Task: estimate the r²SCAN+rVV10 result for a ZrSiSe(001)/K3Sb(0001) stack (remark: this method failed a lab check: work of separation).
Answer: work of separation 0.53 J/m²

Q: What does DFT (r2SCAN) give for a (11-1)-oriented surface of Zn2ScNbN4 in Pm, no. 6?
A: The surface energy is 1.28 J/m2.

Task: estimate the r²SCAN with HSE06 band edges result for a N interstitial in Si2ON2 in Cmc21, no. 36.
Answer: zero phonon line (hole capture at charge -1) 3.35 eV, relaxation energy (hole capture at charge -1) 1.83 eV, emission peak if radiative (hole capture at charge -1) 1.52 eV and emission width at 300 K (hole capture at charge -1) 0.85 eV

Q: What does r²SCAN + SOC give for TaWNi14 in P4/mmm?
A: The spin magnetisation is 0.25 T.

Q: What does ensemble Monte Carlo (on r²SCAN's valleys corrected by HSE06) give for Al2TeSe in P-6m2 (remark: still rising where the simulation ends)?
A: The maximum drift velocity of electrons is 0.76 10⁷ cm/s.

Task: estimate the HSE06+D3 result for C8H4N2Se2 in P21/c, no. 14.
Answer: lowest optical phonon at the zone centre (negative if imaginary) 30.52 cm⁻¹

Q: What does r²SCAN+rVV10 give for Cs3U2NpSe9 in P-3m1?
A: The energy of formation is -1.46 eV/atom.

Task: estimate the r²SCAN+D3(BJ) result for HfSTe in Aem2, no. 39 (+6.75% shear strain between [001] and [010]).
Answer: mean distance to the nearest neighbour 2.628 Å, shortest distance from Hf to its first shell of neighbours 2.517 Å and longest distance from Hf to its first shell of neighbours 2.561 Å

Q: What does DFT (r2SCAN) give for NiRh4 in R-3m, no. 166?
A: The site moments (Ni) is 0.90 μB.

Task: estimate the GFN1-xTB (tight binding) result for ordered Sn0.125Ge0.25Si0.625 in Pmm2, no. 25 (-1.2% biaxial strain in the (100) plane).
Answer: computed band gap 0.00 eV

Task: estimate the hybrid DFT (HSE06) result for Li2TeCl6 in P-31m, no. 162.
Answer: computed least direct gap 3.43 eV, computed band gap with spin-orbit coupling 3.11 eV and computed least direct gap with spin-orbit coupling 3.11 eV

Task: estimate the DFT-PBEsol result for Au5GeSb in P4/mmm, no. 123.
Answer: lowest optical phonon at the zone centre (negative if imaginary) 20.03 cm⁻¹, resistivity from phonons at 300 K (in the basal plane) 24.19 μΩ cm, resistivity from phonons at 300 K (along c) 48.23 μΩ cm, electron-phonon coupling constant λ 0.628 and electrons' mean free path at 300 K 6.134 nm

Q: What does HSE06 + SOC give for BiScTe3 in R3m, no. 160?
A: The undoped Seebeck coefficient (900 K) is 19 μV/K.

Q: What does DFT (r2SCAN) give for a (100)-oriented surface of ScFe4Al in F-43m, no. 216 (terminated by half a layer of Sc over 2 Fe)?
A: The moment within spheres of topmost atoms (Sc) is 0.50 μB and the moment within spheres of topmost atoms (Fe) is 2.82 μB.

Q: What does HSE06 + SOC give for holes in In6S7 in P21/m?
A: The Seebeck coefficient at 300 K (doping 1e+18 per cm³) is 399 μV/K, the Seebeck coefficient at 300 K (doping 1e+19 per cm³) is 209 μV/K and the Seebeck coefficient at 300 K (doping 1e+20 per cm³) is 71 μV/K.

Task: estimate the r²SCAN+U and HSE06 result for YMoO3 in Pnma.
Answer: electronic permittivity 5.25, ionic permittivity 13.5, refractive index 2.29, birefringence 0.118, reflectance below the gap 0.154 and electronic polarisability 8.66 Å³ per formula unit

Q: What does DFT-PBEsol give for KRhSe2 in P-3m1, no. 164 (on the lattice of KRhS2)?
A: The lowest optical phonon at the zone centre (negative if imaginary) is 134.0 cm⁻¹.

Task: estimate the r²SCAN+rVV10 result for C2/c Bi2Se3O10(100) on Pnma GdAlO3(001).
Answer: work of separation 0.82 J/m², shortest distance across 1.81 Å and interface dipole 1.07 eV

Q: What does HISS give for YNbO4 in P2/c, no. 13 (-2.4% uniaxial strain along [100])?
A: The lowest optical phonon at the zone centre (negative if imaginary) is 137.0 cm⁻¹.

Task: estimate the r²SCAN+rVV10 result for CaFeP in P4/nmm, no. 129.
Answer: plasma frequency 1.26 eV, rms Fermi velocity 3.25 ×10⁵ m/s, resistivity times mean free path 115 ×10⁻¹⁶ Ω m², lowest plasma frequency 0.30 eV, highest plasma frequency 1.52 eV and resistivity times mean free path along best axis 80.2 ×10⁻¹⁶ Ω m²

Task: estimate the r²SCAN+rVV10 with HSE06 band edges result for the Pt(111)/SiO2(101) (I-42d) interface (remark: this method failed a lab check: a barrier's change between two metals on one substrate).
Answer: electron barrier 3.99 eV and hole barrier 3.84 eV
In the lab, Pt on SiO2 (amorphous) shows a Schottky barrier for electrons of 4.4 eV (film).

Q: What does DFT (r2SCAN) give for a (0001)-oriented surface of hcp Zn in P63/mmc, no. 194 (terminated by Zn over Zn)?
A: The tensile surface stress averaged over directions is 0.3 N/m.

Q: What does MS-PBEl give for Ru3ZnSi2 in P4/mmm, no. 123 (at 9 GPa)?
A: The density of states within about 0.2 eV of the Fermi level is 0.586 states/eV per atom.

Q: What does DFT (r2SCAN) give for LaAgAl2 in Cmcm?
A: The plasma frequency is 4.35 eV, the rms Fermi velocity is 5.26 ×10⁵ m/s, the resistivity times mean free path is 14.2 ×10⁻¹⁶ Ω m², the lowest plasma frequency is 3.40 eV, the highest plasma frequency is 5.05 eV and the resistivity times mean free path along best axis is 10.6 ×10⁻¹⁶ Ω m².